Simulation summary

## Ca₂Cu₃O₅ (Cmmm)
a learned potential, quasi-harmonic to first order, at constant pressure, without any electrons' part, on a structure that the potential relaxed and DFT didn't results
heat capacity at constant pressure at 300 K by a learned potential: 207 J/(mol K)

## Ni₄Be₈Si (I4/m)
r²SCAN, harmonic results
ratio of the lowest phonon gap's upper edge to its lower (1 if there is no gap) by r2SCAN: 1.04
zero-point energy by r2SCAN: 71.1 meV per atom
vibrational entropy at 298 K by r2SCAN: 209 J/(mol K)
harmonic heat capacity per volume at 298 K by r2SCAN: 3.53 MJ/(m³·K)